At the PBE level, Na6LiF7 (#148) shows a conventional cell volume (hexagonal axes) of 519.5 Å³ and a number of formula units Z of 3.

At the r2SCAN level, FrCdI3 (#12) shows a unit cell volume of 995.1 Å³ and a number of formula units Z of 4.